First-principles data

HSEsol predicts that Zn3Al2Te6 (P31m) has a total magnetic moment of 0.00 μB per formula unit.

r2SCAN+rVV10 gives Tl2Ag2UTe4 (C2/m) a total magnetic moment of 0.00 μB per formula unit.

r2SCAN predicts that YMnFe4 (F-43m) has a total magnetic moment of 13.40 μB per formula unit.

PBEsol gives Zr7NbNi8BAs7 (Pm) a total magnetic moment of 0.00 μB per formula unit.

HSE06 predicts that thulium sesquisulfide (Tm2S3) (Fddd) (remark: 4f moments left out) has a total magnetic moment of 0.00 μB per formula unit.

r2SCAN predicts that Ag2NiO3 (Cm) has a total magnetic moment of 0.00 μB per formula unit.

r2SCAN+SOC predicts that NiPd2Zn (Fm-3m) (remark: other calculations of this phase find no net moment) has a total magnetic moment of 0.84 μB per formula unit.

r2SCAN gives V4Pt2CN (P-3m1) a total magnetic moment of 0.00 μB per formula unit.

r2SCAN predicts that GdSn23O47F (Amm2) (remark: the magnetic order is undecided) has a total magnetic moment of 7.00 μB per formula unit.

HSEsol gives CsAs3O6 (P21) a total magnetic moment of 0.00 μB per formula unit.

r2SCAN predicts that V3Co4Ga (Fmmm) (remark: another spin order may be lower) has a total magnetic moment of 6.00 μB per formula unit.

r2SCAN predicts that Hf5CoIn3 (P63/mcm) has a total magnetic moment of 0.97 μB per formula unit.

LDA predicts that Mn4AlSnC2 (P-6m2) (remark: not the ground state) has a total magnetic moment of 7.63 μB per formula unit.

r2SCAN+rVV10 predicts that Ba2Zn5Ge3 (Ibam) has a total magnetic moment of 0.00 μB per formula unit.

r2SCAN+rVV10 predicts that Ge2Te3 (C2/m) has a total magnetic moment of 0.00 μB per formula unit.

r2SCAN gives Cs2CuCdGaS4 (Ima2) a total magnetic moment of 0.00 μB per formula unit.